First-principles data

Compound & Space group & Method & Remark & Dissociative adsorption barrier of gas-phase H$_{2}$O (r2SCAN) [eV] \\
\hline
Hf$_{2}$Te (001) surface & #12 & r2SCAN meta-GGA & on (001), with the saddle 0.32 eV below the gas & 0.00 \\